DFT results

| Compound | Symmetry | System | Method | Result |
|---|---|---|---|---|
| K₂BaUI₈ | P2/m | - | r2SCAN+U | saturation magnetisation μ_0M_s 0.038 T |
| PH₄I | P4/nmm | freestanding sheet, layer count 3 | rVV10 | surface EA 3.77 eV |